First-principles data

Zr$_{3}$Al$_{3}$C$_{5}$(0001)/BP(111)B interface | r²SCAN+rVV10 with HSE06 band edges (remark: this method failed a lab check: a barrier's change between two metals on one substrate) | electron barrier: 0.809 eV | hole barrier: 1.14 eV
Im-3m Fe(110) on Cmc21 Mg2PN3(100) | r²SCAN+rVV10 with HSE06 band edges (remark: this method failed a lab check: a barrier's change between two metals on one substrate) | electron barrier: 3.04 eV | hole barrier: 2.11 eV